When BaCaPd2In2 (space group P-3m1) is calculated with DFT-r2SCAN, the energy above hull is 49 meV/atom, the cohesive energy is 3.53 eV/atom, the states at Fermi level is 0.64 per eV per atom, the unenhanced Sommerfeld coefficient is 9.12 mJ/(mol K²) and the density is 6.47 g/cm³.